First-principles data

r²SCAN predicts that the iron boride Fe₅B₂ in #65 has a DOS(EF) of 0.35 per eV per atom.

r²SCAN predicts that the scandium indium carbide Sc₆In₂C in #225 has a DOS(EF) of 0.62 per eV per atom.

r2SCAN+rVV10 predicts that Sn5BiSb4 in I4/mmm has a DOS(EF) of 0.38 per eV per atom.

r²SCAN gives intermetallic Ti₂TaRh₃ in #123 a DOS(EF) of 1.01 per eV per atom.

r²SCAN predicts that the calcium lanthanum rhodium oxide CaLa₃Rh₄O₁₂ in #6 has a DOS(EF) of 0.35 per eV per atom.

r²SCAN predicts that Y₈Se₃S₄ in #12 has a DOS(EF) of 0.41 per eV per atom.

r²SCAN gives intermetallic Ca₂Ni₃Sn₂ in #51 a DOS(EF) of 0.56 per eV per atom.

r²SCAN gives the erbium cobalt germanide ErCoGe in #62 a DOS(EF) of 0.39 per eV per atom.

r²SCAN predicts that intermetallic BaPd₂Al₂ in #139 has a DOS(EF) of 0.46 per eV per atom.

r²SCAN gives YMnRhGe2 in I-4m2 a DOS(EF) of 0.35 per eV per atom.

r²SCAN gives intermetallic Nb₁₂Ga₃Sn in #47 a DOS(EF) of 1.34 per eV per atom.

r²SCAN predicts that intermetallic Ag₂Sn in #12 has a DOS(EF) of 0.30 per eV per atom.